When CsLuMnS3 in Cmcm is calculated with r2SCAN, the volume per atom is 27.0 Å^3/atom. When LiBa2AgAs2 in P-6m2 is calculated with PBE, the volume per atom is 27.9 Å^3/atom. When NaFeAs in P4/nmm is calculated with rSCAN, the volume per atom is 17.1 Å^3/atom. When monoclinic CsNaMgO2 in C2/c is calculated with r2SCAN, the volume per atom is 16.7 Å^3/atom.